Formula & Space group & Method & Result \\
\hline
Sc$_{3}$ZrPt$_{2}$ & Pmc2$_{1}$ & DFT (r2SCAN) & 3d-projected electron count per Sc site in the occupied bands 1.8; centroid of the occupied Sc 3d PDOS (E$_{F}$ = 0) -1.93 eV; 4d-projected electron count per Zr site in the occupied bands 3.0; centroid of the occupied Zr 4d PDOS (E$_{F}$ = 0) -2.04 eV; 5d-projected electron count per Pt site in the occupied bands 8.9; centroid of the occupied Pt 5d PDOS (E$_{F}$ = 0) -3.95 eV \\
Co2RuZnN & P4/mmm & DFT (r2SCAN) & 2p-projected electron count per N site in the occupied bands 4.2; centroid of the occupied N 2p PDOS (E$_{F}$ = 0) -7.47 eV \\
Cs2EuF5 & C2/m & DFT (r2SCAN) & 5p-projected electron count per Cs site in the occupied bands 5.9; normalized first moment of the occupied Cs 5p projected density of states about the VBM -6.10 eV; 5d-projected electron count per Eu site in the occupied bands 1.0; normalized first moment of the occupied Eu 5d projected density of states about the VBM -3.24 eV; 4f-projected electron count per Eu site in the occupied bands 6.1; normalized first moment of the occupied Eu 4f projected density of states about the VBM -0.65 eV \\
CsCeSnSe$_{4}$ & P2$_{1}$/m & r²SCAN+rVV10 & 5p-projected electron count per Cs site in the occupied bands 6.0; normalized first moment of the occupied Cs 5p projected density of states about the VBM -8.75 eV; 5d-projected electron count per Ce site in the occupied bands 1.7; 4f-projected electron count per Ce site in the occupied bands 1.2; normalized first moment of the occupied Ce 4f projected density of states about the VBM -0.21 eV; 5s-projected electron count per Sn site in the occupied bands 1.2 \\
Sr2Pt4SnAs3 & P-4m2 & DFT (r2SCAN) & 4s-projected electron count per As site in the occupied bands 1.7; centroid of the occupied As 4s PDOS (E$_{F}$ = 0) -11.70 eV; 4p-projected electron count per As site in the occupied bands 3.7; centroid of the occupied As 4p PDOS (E$_{F}$ = 0) -4.27 eV \\
La$_{6}$P$_{5}$Te & C2/m & r²SCAN+rVV10 & 5d-projected electron count per La site in the occupied bands 1.9; 4f-projected electron count per La site in the occupied bands 0.2; centroid of the occupied La 4f PDOS (E$_{F}$ = 0) -2.01 eV; 3p-projected electron count per P site in the occupied bands 3.9; centroid of the occupied P 3p PDOS (E$_{F}$ = 0) -2.23 eV; 5s-projected electron count per Te site in the occupied bands 1.5 \\
Sc$_{2}$MgPd$_{4}$Zn & R$\bar{3}$m & DFT (r2SCAN) & 3d-projected electron count per Sc site in the occupied bands 1.8; centroid of the occupied Sc 3d PDOS (E$_{F}$ = 0) -2.69 eV; 4d-projected electron count per Pd site in the occupied bands 9.4; centroid of the occupied Pd 4d PDOS (E$_{F}$ = 0) -3.49 eV; 3d-projected electron count per Zn site in the occupied bands 10; centroid of the occupied Zn 3d PDOS (E$_{F}$ = 0) -7.29 eV \\
ScNi$_{2}$Ge$_{2}$Si & I4/mmm & DFT (r2SCAN) & 3d-projected electron count per Sc site in the occupied bands 1.9; centroid of the occupied Sc 3d PDOS (E$_{F}$ = 0) -2.18 eV; 3d-projected electron count per Ni site in the occupied bands 8.9; centroid of the occupied Ni 3d PDOS (E$_{F}$ = 0) -2.54 eV; 4s-projected electron count per Ge site in the occupied bands 1.4; centroid of the occupied Ge 4s PDOS (E$_{F}$ = 0) -9.18 eV \\
TaMoSe$_{4}$ & P$\bar{6}$m2 & r²SCAN+rVV10 & 5d-projected electron count per Ta site in the occupied bands 3.9; 4d-projected electron count per Mo site in the occupied bands 5.2; centroid of the occupied Mo 4d PDOS (E$_{F}$ = 0) -2.86 eV; 4p-projected electron count per Se site in the occupied bands 4.3; centroid of the occupied Se 4p PDOS (E$_{F}$ = 0) -3.26 eV \\
Rh$_{3}$IrZn$_{4}$ & P4/mmm & DFT (r2SCAN) & 4d-projected electron count per Rh site in the occupied bands 8.7; centroid of the occupied Rh 4d PDOS (E$_{F}$ = 0) -1.91 eV; 5d-projected electron count per Ir site in the occupied bands 8.4; centroid of the occupied Ir 5d PDOS (E$_{F}$ = 0) -2.24 eV; 3d-projected electron count per Zn site in the occupied bands 10; centroid of the occupied Zn 3d PDOS (E$_{F}$ = 0) -6.71 eV \\
NbCoNiRh & Pmmm & DFT (r2SCAN) & 4d-projected electron count per Rh site in the occupied bands 8.3; centroid of the occupied Rh 4d PDOS (E$_{F}$ = 0) -3.56 eV \\
Y5CuS4 & C2/m & DFT (r2SCAN) & 4d-projected electron count per Y site in the occupied bands 2.2; 3d-projected electron count per Cu site in the occupied bands 9.6; centroid of the occupied Cu 3d PDOS (E$_{F}$ = 0) -3.37 eV; 3p-projected electron count per S site in the occupied bands 4.7; centroid of the occupied S 3p PDOS (E$_{F}$ = 0) -5.21 eV \\
FrCdCl$_{3}$ & Pm$\bar{3}$m & r²SCAN+rVV10 & 4d-projected electron count per Cd site in the occupied bands 10; normalized first moment of the occupied Cd 4d projected density of states about the VBM -6.71 eV; 3p-projected electron count per Cl site in the occupied bands 5.7; normalized first moment of the occupied Cl 3p projected density of states about the VBM -1.19 eV \\
Cs$_{4}$BaSn$_{3}$Se$_{9}$ & R3 & r²SCAN+rVV10 & 5p-projected electron count per Cs site in the occupied bands 6.0; normalized first moment of the occupied Cs 5p projected density of states about the VBM -7.81 eV; 5p-projected electron count per Ba site in the occupied bands 6.0; normalized first moment of the occupied Ba 5p projected density of states about the VBM -11.89 eV; 5s-projected electron count per Sn site in the occupied bands 1.2; normalized first moment of the occupied Sn 5s projected density of states about the VBM -7.51 eV \\
C$_{7}$H$_{6}$CdN$_{4}$S$_{2}$ & P2$_{1}$/c & r²SCAN+rVV10 & 1s-projected electron count per H site in the occupied bands 0.7; normalized first moment of the occupied H 1s projected density of states about the VBM -5.63 eV; 3p-projected electron count per S site in the occupied bands 4.4; normalized first moment of the occupied S 3p projected density of states about the VBM -1.83 eV \\
PbMgSn$_{2}$Br$_{8}$ & P2/m & r²SCAN+rVV10 & 4p-projected electron count per Br site in the occupied bands 5.5; normalized first moment of the occupied Br 4p projected density of states about the VBM -2.38 eV \\